First-principles data

Q: What does AMSET without the carriers' screening of phonons (r²SCAN's bands fitted to HSE06's, with spin-orbit coupling) give for CaBi4O9 (P2/c)?
A: The relative contribution of polar optical phonons to hole scattering in the pure crystal at 600 K is 97 %, the p-type power factor anisotropy at 600 K (AMSET, best-axis peak over worst-axis value at the same doping) is 17.5, the peak thermoelectric power factor (PF) for holes along the most favorable axis calculated with AMSET at 600 K is 3.9 μW/(cm K²), the AMSET-predicted p-type electrical conductivity at a carrier density of 10¹⁹ cm⁻³ and T = 600 K is 1 S/cm and the μ_h (p = 10¹⁹ cm⁻³, 600 K, AMSET) is 1 cm2/V·s.

Task: estimate the AMSET without the carriers' screening of phonons (r²SCAN's bands fitted to HSE06's, with spin-orbit coupling) result for ordered AlSb0.5P0.5 (I-42d).
Answer: relative contribution of polar optical phonons to hole scattering in the pure crystal at 600 K 86 %, p-type power factor anisotropy at 600 K (AMSET, best-axis peak over worst-axis value at the same doping) 1.2, peak thermoelectric power factor (PF) for holes along the most favorable axis calculated with AMSET at 600 K 35.5 μW/(cm K²), AMSET-predicted p-type electrical conductivity at a carrier density of 10¹⁹ cm⁻³ and T = 600 K 50 S/cm and μ_h (p = 10¹⁹ cm⁻³, 600 K, AMSET) 31 cm2/V·s